With r²SCAN, we obtain for RhOF [Pmn21] a volume of the conventional unit cell (6 atoms) of 66.78 Å³.

Calculations on Tl2PbMgTe4 [#121] with r2SCAN+rVV10 yield a unit cell volume (Z = 2) of 524.3 Å³ and a volume per atom of 32.77 Å³.

With r²SCAN, we obtain for Ga2Al5As5Sb2 [#160] a unit cell volume (hexagonal axes, 42 atoms) of 1030 Å³ and a volume per atom of 24.52 Å³.

Calculations on Cs5H4F [#166] with OFR2 yield a cell volume V (hexagonal axes) of 889.2 Å³, a number of formula units Z of 3 and a volume per atom of 29.64 Å³.

Calculations on hexagonal LiBH4 [P63mc] with r²SCAN yield a unit cell volume (Z = 2) of 109.7 Å³.

With PBE+U, we obtain for EuNi2GeSb [P4/nmm] a volume of the unit cell (Z = 2) of 190.1 Å³.

Calculations on SrCoSi6 [#123] with HSE06 yield a unit-cell volume (8 atoms) of 129.2 Å³ and a volume per atom of 16.15 Å³.

With PBEsol, we obtain for GeSiS4 [#82] a volume of the unit cell of 271.0 Å³, a number of formula units Z of 2 and a volume per atom of 22.59 Å³.

With SevenNet-l3i5 (machine-learned potential), we obtain for CeCuSn [#186] a conventional cell volume (6 atoms) of 139.1 Å³.

With MS0, we obtain for V2Cr3Ru [R-3m] a cell volume (hexagonal axes, Z = 3) of 229.8 Å³.

Calculations on Tl4CdZn5Te8 [C2] with r²SCAN yield a unit cell volume of 1085 Å³ and a number of formula units Z of 2.

Calculations on Mg4IrPtAl2 [#187] with WC yield a unit cell volume (8 atoms) of 140.4 Å³ and a volume per atom of 17.55 Å³.

Calculations on BaLaBS4 [#12] with HSE06 yield a volume of the conventional unit cell (28 atoms) of 686.1 Å³.

With r2SCAN+rVV10, we obtain for C3H6BiI2NS2 [#15] a volume of the conventional unit cell of 2132 Å³ and a number of atoms in the cell of 120.

With PBE, we obtain for InAl2P2As [P3m1] a cell volume of 141.1 Å³ and a number of atoms in the cell of 6.

Calculations on Th5Bi3Sb [#193] with r2SCAN+rVV10 yield a unit cell volume of 544.0 Å³ and a number of formula units Z of 2.

With r²SCAN, we obtain for BaPd2InAl [P4/nmm] a cell volume of 228.6 Å³ and a number of formula units Z of 2.

With HSE06+D3(BJ), we obtain for TiMo2S5Se [#156] a volume of the unit cell of 155.7 Å³ and a number of formula units Z of 1.

Calculations on LiGaSi [#216] with PBE yield a unit cell volume (Z = 4) of 205.9 Å³ and a volume per atom of 17.16 Å³.

Calculations on ZrAuIn [#194] with r²SCAN yield a unit-cell volume (Z = 2) of 122.7 Å³.

Calculations on AlB3N4 [#44] with SevenNet-0+D3(BJ) (machine-learned potential) yield a volume of the unit cell (16 atoms) of 157.5 Å³ and a volume per atom of 9.844 Å³.

With r2SCAN+rVV10, we obtain for Pd2Cd3 [#12] a unit cell volume (Z = 2) of 173.3 Å³.

With r²SCAN, we obtain for BaPdO3 [#186] a volume of the conventional unit cell (10 atoms) of 150.9 Å³.

With HSE06, we obtain for NbSbO5 [#2] a cell volume V of 166.0 Å³ and a number of formula units Z of 2.

Calculations on TiVGaN [#164] with r²SCAN yield a conventional cell volume (8 atoms) of 97.60 Å³.

With r²SCAN, we obtain for Ni5Zn [P63/mcm] a cell volume of 130.3 Å³ and a number of atoms in the cell of 12.

With r²SCAN, we obtain for PbSnTe2 [P4/mmm] a unit cell volume of 134.9 Å³ and a number of formula units Z of 1.

Calculations on Sr2PbNbO6 [#99] with PBE yield a unit cell volume of 160.5 Å³, a number of atoms in the cell of 10 and a volume per atom of 16.05 Å³.

Calculations on Hg3BiI3 [#6] with WC yield a cell volume V of 271.9 Å³ and a number of atoms in the cell of 7.

Calculations on MnPd [R-3m] with PBEsol (remark: not the ground state) yield a volume of the conventional unit cell (hexagonal axes) of 86.40 Å³ and a number of formula units Z of 3.

With r2SCAN+rVV10, we obtain for CeNF [#166] a unit cell volume (hexagonal axes) of 256.7 Å³ and a number of formula units Z of 6.

Calculations on Li3InP2 [#122] with r²SCAN yield a cell volume of 433.7 Å³, a number of atoms in the cell of 24 and a volume per atom of 18.07 Å³.